crystal	symmetry	method	result
monoclinic LaBa2F7	Cm, no. 8	r²SCAN	minimum lanthanum–fluorine bond distance d_min 2.42 Å; shortest F–F bond length 2.48 Å; minimum barium–fluorine bond distance d_min 2.58 Å
Ti2CuAu	P4/mmm	r²SCAN	minimum copper–gold bond distance d_min 2.79 Å; shortest Ti–Ti bond length 2.79 Å
tetragonal Pt8Mn2P	P4/mmm, no. 123	r²SCAN	minimum platinum–phosphorus bond distance d_min 2.43 Å; minimum manganese–platinum bond distance d_min 2.76 Å; shortest Pt–Pt bond length 2.76 Å
monoclinic NiCaF4	C2/c, no. 15	r2SCAN+U	minimum nickel–fluorine bond distance d_min 1.97 Å; minimum calcium–fluorine bond distance d_min 2.25 Å
hexagonal Pb3NiLa5	P63/mcm, no. 193	r²SCAN	minimum lanthanum–nickel bond distance d_min 2.91 Å; minimum lanthanum–lead bond distance d_min 3.36 Å
tetragonal GaIn6Mg	P4/mmm, no. 123	r²SCAN	minimum indium–gallium bond distance d_min 3.21 Å; shortest In–In bond length 3.21 Å; minimum magnesium–indium bond distance d_min 3.21 Å
NdNi2Sn2	P4/nmm	r²SCAN	minimum nickel–tin bond distance d_min 2.51 Å; minimum neodymium–nickel bond distance d_min 3.27 Å
tetragonal Mn2LaBaO6	P4/mmm, no. 123	r2SCAN+U	minimum manganese–oxygen bond distance d_min 1.94 Å; minimum lanthanum–oxygen bond distance d_min 2.66 Å; minimum barium–oxygen bond distance d_min 2.77 Å
tetragonal ordered Sr0.5Ca0.5O	P4/mmm, no. 123	r²SCAN	minimum calcium–oxygen bond distance d_min 2.50 Å; minimum strontium–oxygen bond distance d_min 2.50 Å
trigonal ZnCdPbF6	P-31c, no. 163	r²SCAN	minimum zinc–fluorine bond distance d_min 2.03 Å; minimum cadmium–fluorine bond distance d_min 2.23 Å; minimum lead–fluorine bond distance d_min 2.47 Å
SrIn2	Imma	r²SCAN	shortest In–In bond length 2.94 Å; minimum strontium–indium bond distance d_min 3.46 Å
cubic ZrYBa2O6	Fm-3m, no. 225	r²SCAN	minimum zirconium–oxygen bond distance d_min 2.09 Å; minimum yttrium–oxygen bond distance d_min 2.23 Å; minimum barium–oxygen bond distance d_min 3.05 Å
triclinic C34H28O16	P-1, no. 2	r2SCAN+rVV10	minimum carbon–hydrogen bond distance d_min 1.08 Å; minimum carbon–oxygen bond distance d_min 1.21 Å; shortest C–C bond length 1.37 Å
hexagonal MnYC2	P63/mmc, no. 194	r²SCAN	shortest C–C bond length 1.46 Å; minimum manganese–carbon bond distance d_min 2.14 Å; minimum yttrium–carbon bond distance d_min 2.58 Å
Ba2HfZrO6	Fm-3m	r²SCAN	minimum hafnium–oxygen bond distance d_min 2.09 Å; minimum zirconium–oxygen bond distance d_min 2.10 Å; minimum barium–oxygen bond distance d_min 2.96 Å
hexagonal InZnSr	P63/mmc, no. 194	r²SCAN	minimum zinc–indium bond distance d_min 2.77 Å; minimum strontium–zinc bond distance d_min 3.46 Å
triclinic NiZnP2O7	P-1, no. 2	r2SCAN+U	minimum phosphorus–oxygen bond distance d_min 1.50 Å; minimum nickel–oxygen bond distance d_min 1.98 Å; minimum zinc–oxygen bond distance d_min 2.00 Å
triclinic C26H48Cl2P2Pd	P1, no. 1	r2SCAN+rVV10	minimum carbon–hydrogen bond distance d_min 1.09 Å; minimum carbon–phosphorus bond distance d_min 1.83 Å; minimum palladium–phosphorus bond distance d_min 2.23 Å; minimum palladium–chlorine bond distance d_min 2.39 Å
Sr2AgHfS5	Cmc21	r²SCAN	minimum silver–sulfur bond distance d_min 2.38 Å; minimum hafnium–sulfur bond distance d_min 2.48 Å; minimum strontium–sulfur bond distance d_min 2.96 Å
C17H13N3O	P-1	r2SCAN+rVV10	minimum carbon–hydrogen bond distance d_min 1.08 Å; minimum carbon–oxygen bond distance d_min 1.22 Å; minimum carbon–nitrogen bond distance d_min 1.26 Å; shortest C–C bond length 1.38 Å
tetragonal SnPt7Si2	I4/mmm, no. 139	r²SCAN	minimum platinum–silicon bond distance d_min 2.43 Å; minimum platinum–tin bond distance d_min 2.81 Å
monoclinic CeTlK2S4	P2/m, no. 10	r2SCAN+rVV10	minimum thallium–sulfur bond distance d_min 2.78 Å; minimum cerium–sulfur bond distance d_min 2.80 Å; minimum potassium–sulfur bond distance d_min 3.15 Å
rhombohedral FeCrY2	R3m, no. 160	r²SCAN	minimum chromium–iron bond distance d_min 2.29 Å; minimum yttrium–iron bond distance d_min 2.98 Å; minimum yttrium–chromium bond distance d_min 3.05 Å
monoclinic Ir2Rh3	P21/m, no. 11	r²SCAN	shortest Ir–Ir bond length 2.68 Å; minimum rhodium–iridium bond distance d_min 2.68 Å; shortest Rh–Rh bond length 2.68 Å
tetragonal SrRbCsF4	I4mm, no. 107	r²SCAN	minimum strontium–fluorine bond distance d_min 2.36 Å; minimum rubidium–fluorine bond distance d_min 2.75 Å; minimum cesium–fluorine bond distance d_min 2.76 Å
Sc8PdCu2	C2/m	r²SCAN	minimum scandium–copper bond distance d_min 2.55 Å; minimum scandium–palladium bond distance d_min 2.78 Å
Mg6IrIn2	P-62m	r²SCAN	minimum magnesium–iridium bond distance d_min 2.66 Å; minimum magnesium–indium bond distance d_min 3.06 Å
orthorhombic W5VNb6	Immm, no. 71	r²SCAN	minimum niobium–tungsten bond distance d_min 2.77 Å; minimum niobium–vanadium bond distance d_min 2.79 Å
monoclinic Ge3VCl9	Cc, no. 9	r2SCAN+U+rVV10	minimum vanadium–chlorine bond distance d_min 2.23 Å; minimum germanium–chlorine bond distance d_min 2.31 Å
rhombohedral Tl2Hg2Se	R-3m, no. 166	r2SCAN+rVV10	shortest Hg–Hg bond length 3.01 Å; minimum thallium–selenium bond distance d_min 3.13 Å
K2GaNpO6	Fm-3m	r²SCAN	minimum gallium–oxygen bond distance d_min 2.01 Å; minimum neptunium–oxygen bond distance d_min 2.02 Å; minimum potassium–oxygen bond distance d_min 2.85 Å
cubic Pt2Sr2O7	Fd-3m, no. 227	r²SCAN	minimum platinum–oxygen bond distance d_min 2.01 Å; minimum strontium–oxygen bond distance d_min 2.27 Å